First-principles data

* Y2Bi2O7 (P2_1), (10-1)-oriented surface, top layer O, then Bi: r²SCAN surface energy per unit area 0.7 J/m2